Task: estimate the r2SCAN result for Sr3MgGe2 (Ibam) (at 600 K).
Answer: lattice thermal conductivity within one 100 nm grain (a) 0.77 W/(m K), lattice thermal conductivity within one 100 nm grain (b) 0.71 W/(m K) and lattice thermal conductivity within one 100 nm grain (c) 0.78 W/(m K)

Q: What does r2SCAN+rVV10 give for Sc$_2$S$_3$ (scandium(III) sulfide) (P$\bar{3}$m1) (at T = 300 K)?
A: The lattice thermal conductivity within one 100 nm grain (a) is 6.6 W/(m K), the lattice thermal conductivity within one 100 nm grain (b) is 6.6 W/(m K) and the lattice thermal conductivity within one 100 nm grain (c) is 0.79 W/(m K).

Q: What does r2SCAN+rVV10 give for the Ag$_3$Au$_3$Ge$_{10}$P$_{12}$(111) surface (C2) (remark: may be polar)?
A: The surface energy is 1.03 J/m2.

Task: estimate the HSE06 result for CdZnS2 (Pmn21).
Answer: theoretical least direct gap 2.58 eV and theoretical band gap with spin-orbit coupling 2.58 eV

Q: What does r2SCAN+U give for the LiLa$_4$NiO$_8$(110) surface (Cmmm) (outermost layer half a layer of Li, subsurface La)?
A: The tensile surface stress averaged over directions is 0.6 N/m.

Task: estimate the r2SCAN result for Nb4W2Ga3C3 (C2/c).
Answer: mean Bader basin volume (Nb) 13.4 Å³, mean Bader basin volume (W) 14.9 Å³, mean Bader basin volume (Ga) 17.8 Å³ and mean Bader basin volume (C) 10.3 Å³

Task: estimate the r2SCAN+D4 result for NbOF3 (P212121).
Answer: density 4.21 g/cm³ and energy above competing phases -20 meV/atom

Q: What does r2SCAN give for Ti$_2$GeN (P6$_3$/mmc)?
A: The interband ε2 (3 eV) is 13 and the interband ε2 (5 eV) is 8.9.

Q: What does r2SCAN give for P at the Si position next to a H interstitial defect in sinoite (disilicon dinitride oxide) (remark: P_Si–H_i(+2) is lower with its parts further apart)?
A: The transition level above valence band (+2/0) is 1.89 eV.

Task: estimate the r2SCAN result for Nd2InTe (Fm-3m).
Answer: density 7.43 g/cm³, energy above competing phases 384 meV/atom and states at Fermi level 1.06 per eV per atom

Task: estimate the PBEsol result for CoPtNi$_4$Si$_6$ (Pmm2).
Answer: density of states within about 0.4 eV of the Fermi level 0.253 states/eV per atom

Q: What does r2SCAN give for rock-salt barium oxide (Fm$\bar{3}$m) ((001) plane strained biaxially by +0.5%) (remark: doubtful: two programs disagree under PBEsol)?
A: The lowest optical phonon at the zone centre (negative if imaginary) is 91.97 cm⁻¹.

Task: estimate the r2SCAN+rVV10 result for Ba$_{13}$Hg$_2$Te$_{13}$ (I4/mmm).
Answer: magnetic moment 0.00 μB/atom

Q: What does MS-B86bl give for Zr2AgAl (P4/mmm) (+0.5% uniaxial strain along [110])?
A: The mean Fermi velocity is 3.605 10⁵ m/s, the energy relative to the unstrained cell is 0.101 meV/atom and the uniaxial stress, positive in tension is 0.525 GPa.

Q: What does HSE06 + spin-orbit coupling give for electrons as charge carriers in HfZr$_2$Ni$_3$PdAs$_4$ (Pm)?
A: The Seebeck coefficient at 300 K (doping 1e+18 per cm³) is 6 μV/K, the Seebeck coefficient at 300 K (doping 1e+19 per cm³) is 5 μV/K, the Seebeck coefficient at 300 K (doping 1e+20 per cm³) is 2 μV/K and the Seebeck coefficient at 300 K (doping 1e+21 per cm³) is -17 μV/K.

Q: What does optB88-vdW give for Nb$_2$VMo (Fm$\bar{3}$m)?
A: The volume is 16.4 Å³/atom.

Q: What does r2SCAN+U and PBEsol+U give for Co3MnTe4 (P-43m)?
A: The static dielectric constant is 12.7.

Q: What does r2SCAN with HSE06 band edges give for a Se vacancy defect in CuZn$_2$AlSe$_4$ (I$\bar{4}$2m) (growth conditions giving the lowest defect formation energy)?
A: The formation energy with Fermi level at valence band top (charge +2) is 1.34 eV, the formation energy with Fermi level at valence band top (charge +1) is 2.90 eV, the formation energy with Fermi level at valence band top (charge 0) is 2.87 eV, the formation energy with Fermi level at valence band top (charge -1) is 4.63 eV and the formation energy with Fermi level at valence band top (charge -2) is 6.81 eV.

Task: estimate the r2SCAN result for SnGeMoO$_6$ (P4$_2$nm).
Answer: rms displacement at 298 K (Sn, c) 0.049 Å, rms displacement at 298 K (Sn, perpendicular to c) 0.056 Å, rms displacement at 298 K (Ge, c) 0.051 Å, rms displacement at 298 K (Ge, perpendicular to c) 0.057 Å, rms displacement at 298 K (Mo, c) 0.048 Å and rms displacement at 298 K (Mo, perpendicular to c) 0.054 Å

Task: estimate the r2SCAN+U result for TmFe2O4 (C2/m).
Answer: mean Bader charge (Tm) 2.21 e, mean Bader charge (Fe) 1.66 e and mean Bader charge (O) -1.38 e

Q: What does r2SCAN give for TiPdGe (P$\bar{6}$2m) (remark: without LO-TO splitting)?
A: The highest zone-center phonon is 260 cm-1.

Q: What does r2SCAN+rVV10 give for Hg4Se3S (P3221)?
A: The magnetic moment is 0.00 μB/atom.

Task: estimate the PBEsol, with HSE06's band energies result for Cd4BeTe5 (I-4).
Answer: acoustic phonons' share of the holes' resistance, to the nearest 5% 10 %, momentum relaxation time of holes 33 fs, hole mobility along c, where the crystal is tetragonal, trigonal or hexagonal 98 cm²/(V s), hole mobility from full matrix elements, along the best axis 110 cm²/(V s), size of the Seebeck coefficient with 10¹⁸ holes per cm³, by that model 440 μV/K and holes' density-of-states mass on HSE06's bands 0.70 mₑ

Q: What does HSE06 give for the Cu$_2$Sn$_3$(0001) surface (P6$_3$/mmc) (18.8 Å slab)?
A: The theoretical band gap is 0.00 eV.